Simulation summary

| crystal | space group | case | theory | result |
|---|---|---|---|---|
| As3Ga5PSb | #160 | - | DFT-PBEsol | frequency of the lowest Γ-point optical mode (negative values denote imaginary frequencies) 37.66 cm⁻¹ |
| AlBa2Zn2 | #71 | with the lattice vectors of Sr2Zn2Al | DFT-r2SCAN | frequency of the lowest Γ-point optical mode (negative values denote imaginary frequencies) 62.32 cm⁻¹ |
| K2GaH5 | P4/mmm | - | vdW-DF3-opt1 | frequency of the lowest Γ-point optical mode (negative values denote imaginary frequencies) 90.04 cm⁻¹ |
| Cl6NbRb | #148 | external pressure of 8 GPa | DFT-PBEsol | frequency of the lowest Γ-point optical mode (negative values denote imaginary frequencies) 89.58 cm⁻¹; mean electronic dielectric constant ε∞ 5.317; long-wavelength index of refraction (isotropic average) 2.306; ne − no -0.005 |
| OPRhY | #129 | - | DFT-PBEsol | frequency of the lowest Γ-point optical mode (negative values denote imaginary frequencies) 63.37 cm⁻¹; phonon-limited in-plane resistivity ρab at room temperature 34.73 μΩ·cm; ρc (phonon-limited, 300 K) 1580 μΩ·cm; e-ph coupling constant 0.550; electron mean free path at room temperature 4.607 nm |
| NbRu5Al4 | P4/mmm | - | PET-MAD-S 1.6 (machine-learned potential) | frequency of the lowest Γ-point optical mode (negative values denote imaginary frequencies) 73.68 cm⁻¹ |
| magnesium hexafluorostannate | #225 | external pressure of 4 GPa | DFT-r2SCAN | frequency of the lowest Γ-point optical mode (negative values denote imaginary frequencies) -88.60 cm⁻¹; mean electronic dielectric constant ε∞ 1.891; long-wavelength index of refraction (isotropic average) 1.375; ne − no 0.000 |
| ordered Ga0.2Al0.8As | #8 | - | GFN1-xTB (tight binding) | frequency of the lowest Γ-point optical mode (negative values denote imaginary frequencies) 54.73 cm⁻¹ |